formula & symmetry & system & functional & frequency below which heat is carried (50%) [cm-1] & frequency below which heat is carried (90%) [cm-1] \\
\hline
BaAl2SiS6 & P1 & at 300 kelvin & r²SCAN & 40 & 230 \\